First-principles data

crystal	case	functional	remark	ZPL energy for hole capture by the -1 charge state [eV]	Franck–Condon shift for hole capture at charge -1 [eV]	average phonon energy for hole capture in charge state -1 [meV]	S (Huang–Rhys, lower bound) for h⁺ capture at q = -1	emission peak energy for radiative hole capture in charge state -1 [eV]
zinc blende Ge0.5Si0.5	Pd on the Ge site	r²SCAN with HSE06 band edges	further charges may be stable	0.77	0.14	33	4.3	0.63